First-principles data

antifluorite diiridium phosphide (110) on top of cubic rubidium calcium fluoride (110), lattice match 2 by r2SCAN+rVV10 (remark: this method failed a lab check: work of separation) → work per unit area to separate the interface into two free surfaces 0.605 J m⁻²
A15 trichromium silicide (110) on top of α-MoGe<sub>2</sub>(001) by r2SCAN+rVV10 → work per unit area to separate the interface into two free surfaces 5.17 J m⁻², shortest film–substrate distance 2.38 Å, contact potential difference -0.14 eV
cubic ScPd<sub>3</sub>(110) on top of monoclinic magnesium metavanadate (001) by r2SCAN+rVV10 (remark: this method failed a lab check: work of separation) → work per unit area to separate the interface into two free surfaces 1.45 J m⁻²
rhombohedral barium titanate (11-20) on top of tetragonal lead titanate (100) by r2SCAN+rVV10 → work per unit area to separate the interface into two free surfaces 1.83 J m⁻², shortest film–substrate distance 1.84 Å, dipole-induced potential shift at the interface 0.03 eV
Cmc21 Si2N2O(010) on R-3m RbSmSe2(10-14) by r2SCAN+rVV10 → work per unit area to separate the interface into two free surfaces 1.77 J m⁻², shortest film–substrate distance 2.34 Å, dipole-induced potential shift at the interface 1.93 eV
tetragonal dinickel boride (101) on top of orthorhombic nickel monosilicide (011), lattice match 2 by r2SCAN+rVV10 → work per unit area to separate the interface into two free surfaces 3.96 J m⁻², shortest film–substrate distance 2.09 Å, contact potential difference 0.196 eV
monoclinic tantalum pentoxide (100) on top of trigonal selenium(10-10) by r2SCAN+rVV10 → work per unit area to separate the interface into two free surfaces 0.39 J m⁻², shortest film–substrate distance 2.89 Å, dipole-induced potential shift at the interface 0.70 eV
Fm-3m Pt(111) on R-3m RbDyS2(0001), fit 2 by r2SCAN+rVV10 (remark: this method failed a lab check: work of separation) → work per unit area to separate the interface into two free surfaces 0.534 J m⁻²
bcc niobium(100) on top of cubic LaRh<sub>2</sub>(100), lattice match 4 by r2SCAN+rVV10 → work per unit area to separate the interface into two free surfaces 4.25 J m⁻², shortest film–substrate distance 2.46 Å, contact potential difference -0.339 eV
magnesium oxide (110)/lead(001) interface by r2SCAN+rVV10 (remark: this method failed a lab check: a work of adhesion's change between two substrates) → reversible work per unit area to separate the interface into two free surfaces 0.78 J m⁻², effective work of adhesion min(W<sub>sep</sub>, 2γ_metal) 0.78 J m⁻², Young's contact angle 47 degrees; vs experiment: Pb on MgO: work of adhesion 0.57 J/m² ((100) face, solid metal particles, ultrahigh vacuum, adsorption calorimetry)
scheelite-type hafnium germanate (001) on top of tetragonal Zr<sub>3</sub>GeO<sub>8</sub>(001) by r2SCAN+rVV10 → work per unit area to separate the interface into two free surfaces 3.20 J m⁻², shortest film–substrate distance 2.15 Å, dipole-induced potential shift at the interface -0.159 eV
cubic zirconium nitride (100) on top of hexagonal copper(II) sulfide (0001) by r2SCAN+rVV10 → work per unit area to separate the interface into two free surfaces 2.32 J m⁻², shortest film–substrate distance 2.14 Å, contact potential difference -3.48 eV
orthorhombic yttrium orthoaluminate (110) on top of rhombohedral magnesium titanate (0001), lattice match 3 by r2SCAN+rVV10 → work per unit area to separate the interface into two free surfaces 1.92 J m⁻², shortest film–substrate distance 1.98 Å, dipole-induced potential shift at the interface -0.205 eV
tetragonal copper aluminum disulfide (101) on top of tetragonal Ba<sub>4</sub>As<sub>2</sub>O(101) by r2SCAN+rVV10 → work per unit area to separate the interface into two free surfaces 1.36 J m⁻², shortest film–substrate distance 1.71 Å, dipole-induced potential shift at the interface 2.43 eV
lanthanum phosphate (001)/titanium nitride (001) interface by r2SCAN+rVV10 (remark: this method failed a lab check: a work of adhesion's change between two substrates) → reversible work per unit area to separate the interface into two free surfaces 0.90 J m⁻², effective work of adhesion min(W<sub>sep</sub>, 2γ_metal) 0.90 J m⁻², Young's contact angle 120 degrees
hexagonal palladium silicide (11-21) on top of cubic indium arsenide (110) by r2SCAN+rVV10 (remark: this method failed a lab check: work of separation) → work per unit area to separate the interface into two free surfaces 1.27 J m⁻²
I4/mcm TiSb2(101) on Pnma CaSnO3(100) by r2SCAN+rVV10 (remark: this method failed a lab check: work of separation) → work per unit area to separate the interface into two free surfaces 1.51 J m⁻²
C2/c NdB3O6(10-1) on Fd-3m Ge(100) by r2SCAN+rVV10 → work per unit area to separate the interface into two free surfaces 0.559 J m⁻², shortest film–substrate distance 2.07 Å, dipole-induced potential shift at the interface -0.466 eV
TaCoTe<sub>4</sub> homobilayer by r2SCAN+rVV10 (remark: this method failed a lab check: work of separation) → energy per unit area required to separate the layers 0.357 J m⁻²
Sb(0001) on AlF3(11−20) (rhombohedral trifluoride structure) by r2SCAN+rVV10 (remark: this method failed a lab check: a work of adhesion's change between two substrates) → reversible work per unit area to separate the interface into two free surfaces 0.21 J m⁻², effective work of adhesion min(W<sub>sep</sub>, 2γ_metal) 0.21 J m⁻², Young's contact angle 107 degrees
Hf(0001) on Pd2Si(11−21) (Fe2P structure) by r2SCAN+rVV10 (remark: this method failed its lab check) → reversible work per unit area to separate the interface into two free surfaces 4.05 J m⁻², effective work of adhesion min(W<sub>sep</sub>, 2γ_metal) 4.05 J m⁻², Young's contact angle 30 degrees
fcc palladium(110) on top of γ-AgI(110) by r2SCAN+rVV10 (remark: this method failed a lab check: work of separation) → work per unit area to separate the interface into two free surfaces 1.70 J m⁻²
Im-3m Li(100) on P42/n Hf3Ge(100) by r2SCAN+rVV10 → work per unit area to separate the interface into two free surfaces 1.88 J m⁻², shortest film–substrate distance 2.53 Å, contact potential difference -0.951 eV
Fm-3m Ir(111) on P63/mmc Ho(0001) by r2SCAN+rVV10 → work per unit area to separate the interface into two free surfaces 5.01 J m⁻², shortest film–substrate distance 2.55 Å, contact potential difference 2.26 eV